{"formula": "BeZn4SeTe4", "sg": "Imm2", "case": "+1.5% biaxial strain in the (100) plane", "xc": "r2SCAN", "largest Zn–ligand distance in the first coordination shell [Å]": 2.656, "out-of-plane strain ε⊥ for the (100) orientation [%]": -0.917}